| Formula | Symmetry | System | Functional | Remark | Result |
|---|---|---|---|---|---|
| tetragonal WPt<sub>2</sub> | I4/mmm, no. 139 | - | HSE06 | - | mean density of states in a window of roughly ±0.2 eV centred on E<sub>F</sub> 0.217 states/eV per atom |
| orthorhombic BaSrRu<sub>2</sub>O<sub>6</sub> | Imm2, no. 44 | uniaxial strain ε = -0.75% along [001] | PBEsol | - | mean density of states in a window of roughly ±0.2 eV centred on E<sub>F</sub> 0.513 states/eV per atom; spin polarization ratio near the Fermi energy -6.63 %; largest single-site spin moment (m<sub>max</sub>) 1.133 μ_B; total energy per atom referenced to zero strain 0.503 meV/atom; stress along the uniaxial loading direction (positive for tension) -1.639 GPa |
| orthorhombic Ti<sub>2</sub>ZnGa<sub>3</sub> | Cmmm, no. 65 | uniaxial strain ε = -1.5% along [100] | OFR2 | - | mean density of states in a window of roughly ±0.2 eV centred on E<sub>F</sub> 0.425 states/eV per atom |
| VNi2Pb | P21/m | on the lattice of VNi2Ge | PBEsol | - | mean density of states in a window of roughly ±0.2 eV centred on E<sub>F</sub> 0.722 states/eV per atom |
| tetragonal LaTa<sub>2</sub>Sn<sub>2</sub> | I4/mmm, no. 139 | - | r²SCAN | - | mean density of states in a window of roughly ±0.2 eV centred on E<sub>F</sub> 0.319 states/eV per atom |
| Mn8Ge | I4/mmm | +1.6% biaxial strain in the (001) plane | r²SCAN | - | mean density of states in a window of roughly ±0.2 eV centred on E<sub>F</sub> 1.062 states/eV per atom; total energy per atom referenced to zero strain 3.706 meV/atom; half-trace of the in-plane stress tensor (compression negative) 3.673 GPa |
| MnSn | P213 | on the lattice of MnGe | r²SCAN | - | mean density of states in a window of roughly ±0.2 eV centred on E<sub>F</sub> 0.388 states/eV per atom; spin polarization ratio near the Fermi energy -28.61 %; largest single-site spin moment (m<sub>max</sub>) 2.474 μ_B |
| cubic ZrFeRh<sub>4</sub> | F-43m, no. 216 | - | GAM | - | mean density of states in a window of roughly ±0.2 eV centred on E<sub>F</sub> 1.214 states/eV per atom; spin polarization ratio near the Fermi energy -42.64 %; largest single-site spin moment (m<sub>max</sub>) 3.414 μ_B |
| LiAg3 | Pm-3m | - | rVV10 | doubtful | mean density of states in a window of roughly ±0.2 eV centred on E<sub>F</sub> 0.341 states/eV per atom; Fermi-surface average of v<sub>F</sub> 9.583 10⁵ m/s |
| monoclinic Ta<sub>2</sub>Mo<sub>2</sub>CN<sub>3</sub> | Pm, no. 6 | - | LAK | - | mean density of states in a window of roughly ±0.2 eV centred on E<sub>F</sub> 0.252 states/eV per atom |
| Sn2Te2Se | Cmc21 | - | r²SCAN | - | mean density of states in a window of roughly ±0.2 eV centred on E<sub>F</sub> 0.485 states/eV per atom |
| trigonal RuTeF | P3m1, no. 156 | - | r2SCAN+rVV10 | - | mean density of states in a window of roughly ±0.2 eV centred on E<sub>F</sub> 0.641 states/eV per atom; Fermi-surface average of v<sub>F</sub> 1.942 10⁵ m/s; spin polarization ratio near the Fermi energy -100 %; largest single-site spin moment (m<sub>max</sub>) 0.955 μ_B |
| tetragonal Zn<sub>5</sub>SnSi | P4/mmm, no. 123 | fixed Pd<sub>5</sub>SnSi cell | PBEsol | - | mean density of states in a window of roughly ±0.2 eV centred on E<sub>F</sub> 0.320 states/eV per atom |
| hexagonal VB<sub>2</sub> | - | - | LDA | - | mean density of states in a window of roughly ±0.2 eV centred on E<sub>F</sub> 0.409 states/eV per atom; Fermi-surface average of v<sub>F</sub> 4.885 10⁵ m/s |
| cubic YMgLa<sub>2</sub> | Fm-3m, no. 225 | fixed CaMgLa<sub>2</sub> cell | PBEsol | - | mean density of states in a window of roughly ±0.2 eV centred on E<sub>F</sub> 1.393 states/eV per atom; Fermi-surface average of v<sub>F</sub> 2.919 10⁵ m/s; polarization-averaged intraband plasma energy 3.424 eV; directionally averaged resistivity–mean free path product 14.59 10⁻¹⁶ Ω m² |
| orthorhombic Ti<sub>3</sub>V | Cmcm, no. 63 | (110) slab, 10.8 Å thick layer | HSE06 | - | mean density of states in a window of roughly ±0.2 eV centred on E<sub>F</sub> 0.674 states/eV per atom |
| tetragonal WRu<sub>2</sub>Ni | I4/mmm, no. 139 | - | AM05 | - | mean density of states in a window of roughly ±0.2 eV centred on E<sub>F</sub> 1.043 states/eV per atom; Fermi-surface average of v<sub>F</sub> 4.002 10⁵ m/s |
| monoclinic TaTi<sub>3</sub>Si<sub>4</sub> | Pm, no. 6 | - | optB88-vdW | - | mean density of states in a window of roughly ±0.2 eV centred on E<sub>F</sub> 0.515 states/eV per atom |
| tetragonal Cu<sub>8</sub>Ga | I4/mmm, no. 139 | - | HSE06 | - | mean density of states in a window of roughly ±0.2 eV centred on E<sub>F</sub> 0.232 states/eV per atom |
| orthorhombic In<sub>3</sub>BP<sub>4</sub> | Imm2, no. 44 | (001)-plane biaxial strain: -1.2% | PBEsol | - | mean density of states in a window of roughly ±0.2 eV centred on E<sub>F</sub> 0.123 states/eV per atom; total energy per atom referenced to zero strain 1.741 meV/atom; half-trace of the in-plane stress tensor (compression negative) -0.844 GPa |
| tetragonal Co<sub>3</sub>PdNi<sub>2</sub> | P4/mmm, no. 123 | (101) slab, 4.9 Å thick layer | HSE06 | - | mean density of states in a window of roughly ±0.2 eV centred on E<sub>F</sub> 0.241 states/eV per atom; spin polarization ratio near the Fermi energy -9.03 %; largest single-site spin moment (m<sub>max</sub>) 2.244 μ_B |
| tetragonal NiGaSe<sub>2</sub> | P-4m2, no. 115 | pressure: 6 GPa | LAK | - | mean density of states in a window of roughly ±0.2 eV centred on E<sub>F</sub> 0.630 states/eV per atom; Fermi-surface average of v<sub>F</sub> 3.018 10⁵ m/s |
| trigonal HfPtVS<sub>6</sub> | P312, no. 149 | - | vdW-DF-C09 | - | mean density of states in a window of roughly ±0.2 eV centred on E<sub>F</sub> 0.397 states/eV per atom; spin polarization ratio near the Fermi energy 99.48 %; largest single-site spin moment (m<sub>max</sub>) 1.121 μ_B |
| La4SiGe3 | Cm | - | r2SCAN+D3(BJ)+SOC | - | mean density of states in a window of roughly ±0.2 eV centred on E<sub>F</sub> 0.799 states/eV per atom |
| ZrRu2Si2 | I4/mmm | - | PBEsol | - | mean density of states in a window of roughly ±0.2 eV centred on E<sub>F</sub> 0.434 states/eV per atom; Voigt–Reuss–Hill shear modulus 84.22 GPa; VRH-averaged elastic modulus E 222.0 GPa; single-crystal elastic constant C11 306.4 GPa; single-crystal elastic constant C12 150.6 GPa; single-crystal elastic constant C13 150.6 GPa |
| IrCo2Al4 | R-3m | - | HSE06 | - | mean density of states in a window of roughly ±0.2 eV centred on E<sub>F</sub> 0.469 states/eV per atom |
| tetragonal Mo<sub>3</sub>Ge<sub>2</sub>Si<sub>4</sub> | I4/mmm, no. 139 | (001) slab, 11.9 Å thick layer | HSE06 | - | mean density of states in a window of roughly ±0.2 eV centred on E<sub>F</sub> 0.190 states/eV per atom |
| rhombohedral CaPtAl<sub>2</sub> | R3m, no. 160 | - | r²SCAN | - | mean density of states in a window of roughly ±0.2 eV centred on E<sub>F</sub> 0.381 states/eV per atom; Fermi-surface average of v<sub>F</sub> 7.351 10⁵ m/s; polarization-averaged intraband plasma energy 5.359 eV; Drude plasma frequency for light polarized in the basal plane 5.660 eV; free-carrier plasma energy in the c direction 4.698 eV; directionally averaged resistivity–mean free path product 13.75 10⁻¹⁶ Ω m² |
| tetragonal BaAuSi<sub>2</sub>Ge | I4mm, no. 107 | - | OFR2 | - | mean density of states in a window of roughly ±0.2 eV centred on E<sub>F</sub> 0.236 states/eV per atom |
| trigonal K<sub>2</sub>AlF<sub>6</sub> | P-3m1, no. 164 | pressure: 10 GPa | LAK | - | mean density of states in a window of roughly ±0.2 eV centred on E<sub>F</sub> 1.275 states/eV per atom |
| Y2AuMg | Fm-3m | +2% biaxial strain in the (111) plane | mBEEF | - | mean density of states in a window of roughly ±0.2 eV centred on E<sub>F</sub> 0.711 states/eV per atom; Fermi-surface average of v<sub>F</sub> 4.088 10⁵ m/s; total energy per atom referenced to zero strain 7.260 meV/atom; half-trace of the in-plane stress tensor (compression negative) 2.336 GPa |
| rhombohedral CoPdNi<sub>2</sub> | R3m, no. 160 | (11-20) slab, 7.7 Å thick layer | PBEsol | - | mean density of states in a window of roughly ±0.2 eV centred on E<sub>F</sub> 1.426 states/eV per atom; spin polarization ratio near the Fermi energy -72.73 %; largest single-site spin moment (m<sub>max</sub>) 1.981 μ_B |